Calculated properties

vdW-DF3-opt2 run on ordered Mg0.75Cd0.25Te (P-43m) finished: volume = 34.1 Å³ per atom
r2SCAN+rVV10 run on NaZn2(SO3)2(OH)·H2O (P-1) finished: bulk modulus = 53 GPa
r2SCAN+rVV10 run on Mg1 P1 Sn1 (C2/m) finished: reflectance dip wavelength = 520 nm, R_min at the reflectivity dip = 29 %
OFR2 run on Mo5 N4 Ti2 V1 (Pmm2), neutral missing titanium atom (site 2 of 2), 24-site supercell, all Δμ = 0 relative to the elemental phases (remark: doubtful: it includes the strain energy of another functional's geometry) finished: defect formation enthalpy ΔH_f = 3.46 eV
r2SCAN+rVV10 run on Cd2ZnSe3 (Imm2), (132) surface, ending in Se over Cd2ZnSe, from the bulk band edges finished: surface electron affinity (EA) = 4.70 eV
DFT (PBEsol) run on Cd2 Mg2 S3 Se1 (Pmm2), P = 2 GPa (remark: without LO-TO splitting) finished: highest Γ-point phonon frequency = 376 cm⁻¹
r2SCAN+rVV10 shifted to the HSE06 gap run on CsI2 (C2/m) finished: n (λ = 589 nm, E at 43° to a) = 5.50, principal refractive index at 589 nm (axis inclined 44° to c) = 1.74, n (E ∥ b, λ = 589 nm) = 1.74
r2SCAN+rVV10 run on NaAgPb2Br6 (R3) finished: m*_DOS (electrons) = 4.6 mₑ, N_c at 300 K = 2.4e+20 per cm³, CB1–CB2 separation = 0.05 eV, effective mass of a hole (m*_h) = 9.1 mₑ, effective hole mass for density of states calculations = 14 mₑ, N_V (300 K) = 1.3e+21 per cm³
r2SCAN with spin–orbit coupling run on Ca2 La1 Nb1 O6 (Pc) finished: hole-band spin splitting = 0.00 meV, SOC-induced conduction-band spin splitting = 0.00 meV
r2SCAN+rVV10 run on Mn1 Se6 Sn5 (C2/m), 119Sn Mössbauer spectrum finished: average Mössbauer isomer shift (IS) referenced to CaSnO3 or SnO2 = 3.72 mm/s
r2SCAN+rVV10 run on F1 Ge1 O3 P1 (P21/c) finished: center-to-center distance between adjacent layers in the bulk = 6.21 Å, shortest interlayer contact = 2.69 Å
r2SCAN meta-GGA run on As1 Na3 Sb2 Sr3 (P-62m), lattice parameters set to Na3Ba3AsSb2 values finished: wavenumber of the lowest-lying optical phonon at the Brillouin zone centre (negative if imaginary) = 64.18 cm⁻¹